According to r2SCAN, hexagonal YPt2In in P63/mmc has a shear modulus of 41 GPa and a Young's modulus of 111 GPa.
At the r2SCAN level, BaTi2As2O in P4/mmm shows a shear modulus of 41.6 GPa, a Young's modulus of 106 GPa, a Poisson ratio of 0.28, a density of 5.47 g/cm³, a hydrostatic bulk modulus of 74.7 GPa and a universal anisotropy index of 0.98.
According to r2SCAN, tetragonal Ti2AuAl in P4/mmm has a shear modulus of 62.4 GPa, a Young's modulus of 163 GPa, a Poisson ratio of 0.30, a density of 8.13 g/cm³, a hydrostatic bulk modulus of 137 GPa and a universal anisotropy index of 1.8.
According to r2SCAN, YMg2GeN in P4/mmm has a shear modulus of 79.3 GPa, a Young's modulus of 187 GPa, a Poisson ratio of 0.18, a density of 4.35 g/cm³, a hydrostatic bulk modulus of 95.9 GPa and a universal anisotropy index of 0.16.
According to r2SCAN, monoclinic Ni2Pd16B3 in C2/m has a shear modulus of 46 GPa and a Young's modulus of 127 GPa.
According to r2SCAN+rVV10, rhombohedral Y4TeS2 in R-3m has a shear modulus of 41.1 GPa, a Young's modulus of 104 GPa, a Poisson ratio of 0.27, a density of 5.11 g/cm³, a hydrostatic bulk modulus of 73.5 GPa and a universal anisotropy index of 1.0.
According to r2SCAN, hexagonal Pd2Ge in P-62m has a shear modulus of 43 GPa and a Young's modulus of 118 GPa.
At the r2SCAN+rVV10 level, tetragonal Ag2HgGeTe4 in I-42m shows a shear modulus of 13 GPa and a Young's modulus of 36 GPa.
At the r2SCAN level, C15b ZrCu5 shows a shear modulus of 65.6 GPa, a Young's modulus of 173 GPa, a Poisson ratio of 0.32, a density of 8.55 g/cm³, a hydrostatic bulk modulus of 156 GPa and a universal anisotropy index of 0.09.
At the r2SCAN level, La8Rh2C in C2/m shows a shear modulus of 11.5 GPa, a Young's modulus of 28.8 GPa, a Poisson ratio of 0.26, a density of 6.47 g/cm³, a hydrostatic bulk modulus of 17.3 GPa and a universal anisotropy index of 2.5.
At the r2SCAN level, tetragonal LiTiAl6 in P4/mmm shows a shear modulus of 73 GPa and a Young's modulus of 174 GPa.
According to r2SCAN, orthorhombic Sr2Ni3Si2 in Pmma has a shear modulus of 38.0 GPa, a Young's modulus of 97.8 GPa, a Poisson ratio of 0.29, a density of 5.09 g/cm³, a hydrostatic bulk modulus of 75.6 GPa and a universal anisotropy index of 1.3.
At the r2SCAN level, hexagonal Ti2PdAl3 in P63/mmc shows a shear modulus of 88.4 GPa, a Young's modulus of 217 GPa, a Poisson ratio of 0.23, a density of 4.98 g/cm³, a hydrostatic bulk modulus of 132 GPa and a universal anisotropy index of 0.01.
According to r2SCAN, MnFeCo4Ga2 in R-3m has a shear modulus of 98.5 GPa, a Young's modulus of 252 GPa, a Poisson ratio of 0.28, a density of 8.82 g/cm³, a hydrostatic bulk modulus of 188 GPa and a universal anisotropy index of 1.7.
At the r2SCAN level, triclinic FeSc17Ir6O36 in P1 shows a shear modulus of 64 GPa and a Young's modulus of 173 GPa.
At the r2SCAN level, alpha-tungsten carbide shows a shear modulus of 296 GPa and a Young's modulus of 715 GPa. As measured, it has a shear modulus of 270 GPa (298 K) and a Young's modulus of 700 GPa (hexagonal).
According to r2SCAN, rhombohedral MnIr2Ga4 in R-3m has a shear modulus of 57 GPa and a Young's modulus of 153 GPa.
At the r2SCAN+U level, orthorhombic In2CrSbO8 in Cmmm shows a shear modulus of 85.1 GPa, a Young's modulus of 223 GPa, a Poisson ratio of 0.31, a density of 6.30 g/cm³, a hydrostatic bulk modulus of 192 GPa and a universal anisotropy index of 2.0.
According to r2SCAN, monoclinic VAl4 in C2/m has a shear modulus of 87 GPa and a Young's modulus of 210 GPa.
According to r2SCAN+rVV10, C13H9BrN2 in P-1 has a shear modulus of 6.0 GPa, a Young's modulus of 15.7 GPa, a Poisson ratio of 0.30, a density of 1.68 g/cm³, a hydrostatic bulk modulus of 11.3 GPa and a universal anisotropy index of 13.
At the r2SCAN level, orthorhombic SrSc2S4 in Pnma shows a shear modulus of 43 GPa and a Young's modulus of 108 GPa.
At the r2SCAN level, tetragonal ordered Co3Ge0.5Si0.5 in P4/mmm shows a shear modulus of 94.3 GPa, a Young's modulus of 245 GPa, a Poisson ratio of 0.30, a density of 8.43 g/cm³, a hydrostatic bulk modulus of 202 GPa and a universal anisotropy index of 1.1.
According to r2SCAN+rVV10, monoclinic MnSn2Te4 in C2/m has a shear modulus of 14.1 GPa, a Young's modulus of 37.8 GPa, a Poisson ratio of 0.34, a density of 6.34 g/cm³, a hydrostatic bulk modulus of 38.6 GPa and a universal anisotropy index of 1.2.
According to r2SCAN, orthorhombic Ca2Ni2Cu in Immm has a shear modulus of 32.5 GPa, a Young's modulus of 84.2 GPa, a Poisson ratio of 0.30, a density of 4.76 g/cm³, a hydrostatic bulk modulus of 68.2 GPa and a universal anisotropy index of 0.56.